DFT results

Compound & Space group & System & Theory & Remark & Result \\
\hline
calcium fluoride & No. 225 & p-type transport & HSE06 + SOC & - & S at carrier concentration 1e+18 cm⁻³ and T = 300 K 750 uV/K; S at carrier concentration 1e+19 cm⁻³ and T = 300 K 552 uV/K; S at carrier concentration 1e+20 cm⁻³ and T = 300 K 355 uV/K; S at carrier concentration 1e+21 cm⁻³ and T = 300 K 171 uV/K \\
HfZrON$_2$ & No. 107 & p-type transport & r²SCAN + SOC & - & S at carrier concentration 1e+18 cm⁻³ and T = 300 K 682 uV/K; S at carrier concentration 1e+19 cm⁻³ and T = 300 K 484 uV/K; S at carrier concentration 1e+20 cm⁻³ and T = 300 K 286 uV/K; S at carrier concentration 1e+21 cm⁻³ and T = 300 K 97 uV/K \\
(H$_3$O)$_2$ZrF$_6$ & No. 15 & p-type transport & HSE06 + SOC & The holes are so heavy that they may hop rather than move in bands, which the calculation assumes & S at carrier concentration 1e+18 cm⁻³ and T = 300 K 842 uV/K; S at carrier concentration 1e+19 cm⁻³ and T = 300 K 644 uV/K; S at carrier concentration 1e+20 cm⁻³ and T = 300 K 445 uV/K; S at carrier concentration 1e+21 cm⁻³ and T = 300 K 246 uV/K \\
Ca(HSeO3)2·H2O & P-1 & electrons & HSE06 + SOC & - & S at carrier concentration 1e+18 cm⁻³ and T = 300 K -592 uV/K; S at carrier concentration 1e+19 cm⁻³ and T = 300 K -394 uV/K; S at carrier concentration 1e+20 cm⁻³ and T = 300 K -200 uV/K; S at carrier concentration 1e+21 cm⁻³ and T = 300 K -56 uV/K \\
calcium chromate & No. 63 & p-type transport & r²SCAN + SOC & - & S at carrier concentration 1e+18 cm⁻³ and T = 300 K 699 uV/K; S at carrier concentration 1e+19 cm⁻³ and T = 300 K 501 uV/K; S at carrier concentration 1e+20 cm⁻³ and T = 300 K 304 uV/K; S at carrier concentration 1e+21 cm⁻³ and T = 300 K 118 uV/K \\
alpha-NaFeO2-type SrHfN$_2$ & - & p-type transport & HSE06 + SOC & - & S at carrier concentration 1e+18 cm⁻³ and T = 300 K 404 uV/K; S at carrier concentration 1e+19 cm⁻³ and T = 300 K 218 uV/K; S at carrier concentration 1e+20 cm⁻³ and T = 300 K 100 uV/K; S at carrier concentration 1e+21 cm⁻³ and T = 300 K 41 uV/K \\
orthorhombic lithium orthothiostannate & - & p-type transport & HSE06 + SOC & - & S at carrier concentration 1e+18 cm⁻³ and T = 300 K 522 uV/K; S at carrier concentration 1e+19 cm⁻³ and T = 300 K 327 uV/K; S at carrier concentration 1e+20 cm⁻³ and T = 300 K 159 uV/K; S at carrier concentration 1e+21 cm⁻³ and T = 300 K 68 uV/K \\
K$_3$VO$_2$(SO$_4$)$_2$ & No. 4 & p-type transport & HSE06 + SOC & The holes are so heavy that they may hop rather than move in bands, which the calculation assumes & S at carrier concentration 1e+18 cm⁻³ and T = 300 K 776 uV/K; S at carrier concentration 1e+19 cm⁻³ and T = 300 K 577 uV/K; S at carrier concentration 1e+20 cm⁻³ and T = 300 K 378 uV/K; S at carrier concentration 1e+21 cm⁻³ and T = 300 K 171 uV/K \\
antimony sulfobromide & No. 62 & p-type transport & HSE06 + SOC & - & S at carrier concentration 1e+18 cm⁻³ and T = 300 K 541 uV/K; S at carrier concentration 1e+19 cm⁻³ and T = 300 K 346 uV/K; S at carrier concentration 1e+20 cm⁻³ and T = 300 K 172 uV/K; S at carrier concentration 1e+21 cm⁻³ and T = 300 K 84 uV/K \\
Cu3AsSe2S2 & Fmm2 & electrons & r²SCAN + SOC & The undoped crystal's own electrons and holes change the coefficient by 10 μV/K or more up to 10²⁰ per cm³ at 300 K, up to 10²¹ at 600 K and up to 10²¹ at 900 K, and the second set's often at heavier doping and lower temperature too. Those values, of which some even have their sign reversed, hang on the overlap, and on giving electrons and holes the same relaxation time. r2SCAN can close a real gap & S at carrier concentration 1e+18 cm⁻³ and T = 300 K 29 uV/K; S at carrier concentration 1e+19 cm⁻³ and T = 300 K 29 uV/K; S at carrier concentration 1e+20 cm⁻³ and T = 300 K 25 uV/K; S at carrier concentration 1e+21 cm⁻³ and T = 300 K -22 uV/K \\
Ca$_2$PO$_3$N & No. 62 & n-type carriers & HSE06 + SOC & - & S at carrier concentration 1e+18 cm⁻³ and T = 300 K -422 uV/K; S at carrier concentration 1e+19 cm⁻³ and T = 300 K -228 uV/K; S at carrier concentration 1e+20 cm⁻³ and T = 300 K -80 uV/K; S at carrier concentration 1e+21 cm⁻³ and T = 300 K -40 uV/K \\
Ba$_5$Sb$_2$O$_2$ & No. 123 & p-type transport & HSE06 + SOC & - & S at carrier concentration 1e+18 cm⁻³ and T = 300 K 325 uV/K; S at carrier concentration 1e+19 cm⁻³ and T = 300 K 154 uV/K; S at carrier concentration 1e+20 cm⁻³ and T = 300 K 68 uV/K \\